First-principles data

| formula | symmetry | method | result |
|---|---|---|---|
| tetragonal ordered Zr₀.₅Hf₀.₅Se₂ | P-4m2 | PW91 | unit cell volume 144.6 Å³; number of atoms in the cell 6 |
| orthorhombic ZrSnO₄ | Cmmm | PET-OMat-S (machine-learned potential) | volume of the conventional unit cell (Z = 2) 154.8 Å³ |
| tetragonal ordered Mg₀.₂Zn₀.₈Co₂Si | P4/m | DFT-r2SCAN | cell volume V 221.0 Å³; number of atoms in the cell 20 |
| cubic CsGe | P-43n | DFT-r2SCAN | unit-cell volume (Z = 32) 2605 Å³ |
| orthorhombic Sr₂Ge (distrontium germanide) | Pnma | PET-OMAD-S (machine-learned potential) | unit-cell volume (12 atoms) 387.7 Å³ |
| monoclinic BiBO₃ (bismuth orthoborate) | P2₁/c | DFT-r2SCAN | volume of the conventional unit cell 262.5 Å³; number of atoms in the cell 20 |
| Hf3Pt | Cmcm | PET-OMat-S (machine-learned potential) | unit cell volume 331.3 Å³; number of atoms in the cell 16 |
| orthorhombic VPd₂Zn | Fmmm | DFT-r2SCAN | unit-cell volume (16 atoms) 229.5 Å³; volume per atom 14.34 Å³ |
| trigonal IrGe₄ | P3₁21 | DFT-r2SCAN | conventional cell volume 263.9 Å³; number of formula units Z 3 |
| TiNbCuAl5 | P4/mmm | BEEF-vdW | unit cell volume (8 atoms) 126.0 Å³ |
| Ge7Si | P3m1 | GFN1-xTB (tight binding) | unit cell volume 192.2 Å³; number of atoms in the cell 8 |
| monoclinic VTi₂Se₄Te₂ | C2/m | rVV10 | cell volume (Z = 2) 431.8 Å³ |
| monoclinic CoScF₅ | C2/c | r2SCAN+U | unit cell volume (Z = 4) 378.8 Å³ |
| trigonal Mg₃P₂ (trimagnesium diphosphide) | P-3m1 | WC | unit cell volume 96.32 Å³; number of atoms in the cell 5 |
| rhombohedral KInI₃ | R-3 | SCAN | volume of the conventional unit cell (hexagonal axes, 30 atoms) 1327 Å³ |
| ZrCrAl | Imma | DFT-r2SCAN | volume of the unit cell (Z = 4) 211.8 Å³ |
| hexagonal GaN (gallium mononitride) | P-6m2 | GFN1-xTB (tight binding) | unit-cell volume 23.39 Å³; number of atoms in the cell 2; volume per atom 11.70 Å³ |
| cubic SrCu₃Ge₄O₁₂ | Im-3 | DFT-r2SCAN | volume of the unit cell (Z = 2) 384.6 Å³ |
| tetragonal TbCoGa₄Ge | P4/mmm | DFT-r2SCAN | cell volume 119.8 Å³; number of formula units Z 1; volume per atom 17.12 Å³ |
| Zr4Rh3Co | Pm | r2SCAN+rVV10 | unit cell volume (Z = 1) 139.4 Å³; volume per atom 17.42 Å³ |
| rhombohedral MnFe₂GeO₆ | R3 | r2SCAN+U | unit cell volume (hexagonal axes) 308.1 Å³; number of formula units Z 3 |
| tetragonal MoRu₂Si | P4/mmm | r2SCAN+SOC | unit-cell volume (4 atoms) 53.68 Å³ |
| W3Ge2Si4 | C2/m | PET-OMat-S (machine-learned potential) | unit cell volume 256.5 Å³; number of formula units Z 2 |
| Fe3PdN | Pm-3m | revTPSS | volume of the conventional unit cell 55.76 Å³; number of formula units Z 1 |
| monoclinic Pb₄Cd₂Te₅Se | C2/m | DFT-r2SCAN | cell volume V 764.0 Å³; number of formula units Z 2 |
| MnP-type cobalt monoarsenide | - | DFT-r2SCAN | unit cell volume (8 atoms) 105.6 Å³ |
| orthorhombic NbSiO₄ | Amm2 | DFT-r2SCAN | cell volume V 277.2 Å³; number of formula units Z 4 |
| Y3Zn4Al7 | C2/m | DFT-r2SCAN | volume of the unit cell 513.8 Å³; number of formula units Z 2; volume per atom 18.35 Å³ |
| orthorhombic ordered Cs₀.₅Rb₀.₅Fe₂As₂ | Cmmm | DFT-PBE | cell volume V (20 atoms) 430.5 Å³ |
| rhombohedral Cd₂HfZrO₆ | R3 | DFT-PBE | unit cell volume (hexagonal axes) 408.9 Å³; number of formula units Z 3 |
| rhombohedral Ba₄N₂HI | R-3m | r2SCAN+D3(BJ)-ATM | unit cell volume (hexagonal axes, Z = 3) 659.9 Å³ |
| tetragonal YFePdGe₂ | I-4m2 | DFT-r2SCAN | volume of the unit cell 176.0 Å³; number of formula units Z 2 |